Calculated properties

According to HSE06, O_C-B_C in 4H-SiC has an E_bind (positive = bound) for Fermi energy at the valence band edge of 0.40 eV, an E_bind (positive = bound) for Fermi energy at mid-gap of 1.09 eV, an E_bind (positive = bound) for Fermi energy at the conduction band edge of 0.45 eV and an E_bind (positive = bound) for neutral pair from neutral constituents of 2.47 eV.
At the HSE06 level, N_O-Mg_Hf in monoclinic HfO₂ (remark: the host may rearrange around Mg_Hf–N_O(+5); Mg_Hf–N_O(+5) may not be converged; the host may rearrange around Mg_Hf(+2); the host may rearrange around N_O(+6); N_O(+6) may not be converged) shows an E_bind (positive = bound) for Fermi level at the host's own trapped hole's level of 1.35 eV.
At the HSE06 level, F on Te's site next to a vacancy of Cd in zinc-blende CdTe [F-43m] shows an E_bind (positive = bound) for F_Te• + V_Cd× ⇌ (F_Te–V_Cd)• of 0.69 eV and an E_bind (positive = bound) for F_Te• + V_Cd′′ ⇌ (F_Te–V_Cd)′ of 1.10 eV.
At the HSE06 level, Bi_Si-Al_Si in Si shows an E_bind (positive = bound) for Al_Si′ + Bi_Si• ⇌ (Al_Si–Bi_Si)× of 0.66 eV.
According to HSE06, Li on Zn's site next to Si on Ga's site in InGaZnO4 [P2/m] (an ordered alloy) has an E_bind (positive = bound) for Fermi energy at the valence band edge of 0.05 eV, an E_bind (positive = bound) for Fermi energy at mid-gap of 0.45 eV, an E_bind (positive = bound) for Fermi energy at the conduction band edge of 0.45 eV and an E_bind (positive = bound) for neutral pair from neutral constituents of 2.84 eV.
According to HSE06, Hᵢ-Sr_La in hexagonal La₂O₃ [P-3m1, #164] has an E_bind (positive = bound) for Fermi energy at mid-gap of 0.27 eV, an E_bind (positive = bound) for Fermi energy at the conduction band edge of -0.08 eV and an E_bind (positive = bound) for neutral pair from neutral constituents of 4.73 eV.
According to PBE0, N on O's site next to Si on Ge's site in rutile GeO2 [P42/mnm] has an E_bind (positive = bound) for N_O× + Si_Ge× ⇌ (N_O–Si_Ge)× of 0.07 eV and an E_bind (positive = bound) for N_O′ + Si_Ge× ⇌ (N_O–Si_Ge)′ of -0.13 eV.
According to PBE0, Cuᵢ-Al_Si in α-quartz SiO₂ has an E_bind (positive = bound) for Al_Si′ + Cuᵢ•• ⇌ (Al_Si–Cuᵢ)• of 2.72 eV and an E_bind (positive = bound) for Al_Si′ + Cuᵢ• ⇌ (Al_Si–Cuᵢ)× of 1.46 eV.
According to HSE06, Li on Zn's site next to Mg on Zn's site in wurtzite ZnO [P63mc] (remark: a level of Li_Zn(0) may be missing; Li_Zn probably holds its hole too weakly here) has an E_bind (positive = bound) for Li_Zn× + Mg_Zn× ⇌ (Li_Zn–Mg_Zn)× of 0.00 eV.
At the PBE0 level, N on O's site next to a vacancy of Al in α-Al2O3 [R-3c] (remark: N_O–v_Al(-4) may not be converged; N_O–v_Al can rearrange into a lower defect; v_Al can rearrange into a lower defect) shows an E_bind (positive = bound) for N_O′ + V_Al′′′ ⇌ (N_O–V_Al)′′′′ of -1.21 eV.
At the HSE06 level, O_N-C_N in cubic BN shows an E_bind (positive = bound) for C_N× + O_N• ⇌ (C_N–O_N)• of 0.14 eV and an E_bind (positive = bound) for C_N′ + O_N• ⇌ (C_N–O_N)× of 0.85 eV.
At the HSE06 level, Li_Ga-Al_Ga in β-Ga₂O₃ shows an E_bind (positive = bound) for Al_Ga× + Li_Ga• ⇌ (Al_Ga–Li_Ga)• of 0.06 eV, an E_bind (positive = bound) for Al_Ga× + Li_Ga× ⇌ (Al_Ga–Li_Ga)× of -0.01 eV, an E_bind (positive = bound) for Al_Ga× + Li_Ga′ ⇌ (Al_Ga–Li_Ga)′ of -0.01 eV and an E_bind (positive = bound) for Al_Ga× + Li_Ga′′ ⇌ (Al_Ga–Li_Ga)′′ of 0.03 eV.
According to HSE06, Ti_Hf-Mg_Hf in HfZrO₄ [Pc, #7] (an ordered alloy) (remark: the host may rearrange around Mg_Hf–Ti_Hf(+1); the host may rearrange around Mg_Hf(+1); a lower state of Mg_Hf(+1) may be missing) has an E_bind (positive = bound) for Mg_Hf• + Ti_Hf× ⇌ (Mg_Hf–Ti_Hf)• of 0.36 eV.
According to r²SCAN, Se_As-As_Ga in GaAs has an E_bind (positive = bound) for As_Ga× + Se_As• ⇌ (As_Ga–Se_As)• of 0.54 eV.
At the HSE06 level, S_C-O_C in cubic C [Fd-3m, #227] (remark: O_C–S_C(0) has rearranged away from the named sites) shows an E_bind (positive = bound) for Fermi energy at mid-gap of 4.79 eV and an E_bind (positive = bound) for neutral pair from neutral constituents of 5.90 eV.
At the HSE06 level, Zr_In-C_O in bixbyite In₂O₃ [Ia-3, #206] (remark: the host may rearrange around C_O–Zr_In(+5); C_O–Zr_In(+5) may not be converged; C_O(+6) may not be converged) shows an E_bind (positive = bound) for Fermi energy at mid-gap of -1.76 eV.
At the r²SCAN level, P on Si's site next to a vacancy of Ge in zinc-blende SiGe [F-43m] (an ordered alloy) (remark: P_Si–v_Ge(-1) can rearrange into a lower defect; P_Si(+1) can rearrange into a lower defect; v_Ge(-2) can rearrange into a lower defect) shows an E_bind (positive = bound) for P_Si• + V_Ge′′ ⇌ (P_Si–V_Ge)′ of 1.55 eV.
According to HSE06, Liᵢ-Ca_Ga in GaN has an E_bind (positive = bound) for Fermi energy at the valence band edge of 0.28 eV, an E_bind (positive = bound) for Fermi energy at mid-gap of 0.52 eV, an E_bind (positive = bound) for Fermi energy at the conduction band edge of 0.52 eV and an E_bind (positive = bound) for neutral pair from neutral constituents of 3.23 eV.
According to r²SCAN, Zn_Cu-Cl_O in cubic Cu₂O [Pn-3m, #224] (remark: the host may rearrange around Cl_O–Zn_Cu(-1); the host may rearrange around Cl_O(-1)) has an E_bind (positive = bound) for Cl_O′ + Zn_Cu× ⇌ (Cl_O–Zn_Cu)′ of 0.78 eV.
According to HSE06, B on Al's site next to a vacancy of Al in wurtzite AlN [P63mc] (remark: B_Al–v_Al(+3) can rearrange into a lower defect; the host may rearrange around B_Al–v_Al(+3); B_Al–v_Al can rearrange into a lower defect; v_Al can rearrange into a lower defect) has an E_bind (positive = bound) for Fermi energy at the valence band edge of 0.53 eV.
At the HSE06 level, C on O's site next to interstitial H in monoclinic ZrO2 [P21/c] (remark: C_O–H_i(+5) may not be converged; the host may rearrange around C_O(+4)) shows an E_bind (positive = bound) for C_O•••• + Hᵢ• ⇌ (C_O–Hᵢ)••••• of 0.09 eV.
At the HSE06 level, V_W-N_S in 2H-WS₂ (remark: N_S–v_W(-3) may not be converged) shows an E_bind (positive = bound) for N_S′ + V_W′′ ⇌ (N_S–V_W)′′′ of -1.01 eV.
According to HSE06, V_Mg-V_Mg in MgO (remark: v_Mg–v_Mg(0) can rearrange into a lower defect; the host may rearrange around v_Mg–v_Mg(0)) has an E_bind (positive = bound) for neutral pair from neutral constituents of 1.21 eV.